First-principles data

- La3CBi in Pm-3m, no. 221: r²SCAN+rVV10 plasma energy ħω_p 4.21 eV, Fermi-surface rms average of vF 5.13 ×10⁵ m/s, ρ0λ product 14.6 ×10⁻¹⁶ Ω m²